Calculated properties

- TlHBr2 (100) (space group I4/mcm), 7.3-Å-thick slab: HSE06 hybrid DFT surface ionization energy 6.65 eV
- MgHfO3 (11-20) (space group R3c), terminated by O over 2 O, from the bulk band edges: r2SCAN meta-GGA surface ionization energy 7.65 eV
- 1T-MnO2 (space group P-3m1), (0001) surface: r²SCAN+U surface ionization energy 8.62 eV
- tetragonal CsPb2Cl5 (001), terminated by a half layer of Cs over 2 Cl, from the bulk band edges: HSE06 hybrid DFT surface ionization energy 5.93 eV
- Al2BAs3 (100) (space group I-4m2), 3.8-Å-thick slab: SCAN+rVV10 surface ionization energy 5.23 eV
- farringtonite Mg3(PO4)2 (001) (space group P2_1/c), terminated by a half layer of Mg over O, from the bulk band edges: HSE06 hybrid DFT surface ionization energy 7.79 eV
- C4H20MnN4O18V6 (001) (space group P-1), terminated by O (out of V2OH) over V, a half layer of O, O, OH, OH2, CH, V2H (out of V2OH) and CNH, from the bulk band edges: HSE06 hybrid DFT surface ionization energy 8.47 eV
- Ag2Ge2Sb2Se5S (010) (space group Pc): r2SCAN meta-GGA surface ionization energy 5.30 eV
- tetragonal BaMoO4 (001): r2SCAN meta-GGA surface ionization energy 7.14 eV
- MgZn2Te3 (100) (space group I-4m2), 6.5-Å-thick slab: MS0 surface ionization energy 5.49 eV
- HfGe4S6 (100) (space group P-1): r²SCAN+rVV10 surface ionization energy 5.24 eV
- marcasite LiO2 (001) (space group Pnnm), terminated by LiO2 over LiO2, from the bulk band edges: HSE06 hybrid DFT surface ionization energy 5.96 eV
- Cd4BeTe5 (210) (space group I-4): r²SCAN+rVV10 surface ionization energy 5.52 eV
- Sr2CuGe2O7 (110) (space group P-42_1m), terminated by GeO over 2 O, from the bulk band edges: r2SCAN meta-GGA surface ionization energy 5.69 eV
- ordered GaSb0.75As0.25 (110) (space group P-43m), terminated by Ga2Sb2 over Ga2SbAs, from the bulk band edges: HSE06 hybrid DFT surface ionization energy 4.88 eV
- Cu2CdSiTeSe3 (001) (space group Cm), terminated by a half layer of Cu over 2 Se, from the bulk band edges: r2SCAN meta-GGA surface ionization energy 4.90 eV
- CaBiO(PO4) (space group P-1), (100) surface, ending in BiO2 over O, from the bulk band edges: HSE06 hybrid DFT surface ionization energy 6.47 eV
- alpha-NaNH2 (space group Fddd), (001) surface, ending in Na over 2 H, from the bulk band edges: r2SCAN meta-GGA surface ionization energy 5.16 eV
- AcSiS3 (10-2) (space group P2_1/c): r2SCAN meta-GGA surface ionization energy 5.12 eV
- Ti2SnO6 (10-10) (space group P-31m), 13.0-Å-thick slab: DFT-LDA surface ionization energy 6.77 eV
- BaB2S4 (0001) (space group R-3c), terminated by Ba over 3 S, from the bulk band edges: HSE06 hybrid DFT surface ionization energy 7.61 eV
- C3H4KN3OS3 (101) (space group P-1), terminated by KH over 2 O, S, H and KC6H6N5S2, from the bulk band edges: HSE06 hybrid DFT surface ionization energy 6.05 eV
- scheelite-type CaZnF4 (001), terminated by 2 F over CaZn, from the bulk band edges: HSE06 hybrid DFT surface ionization energy 10.26 eV
- NiO2, freestanding sheet: HSE06 hybrid DFT ionization energy 9.84 eV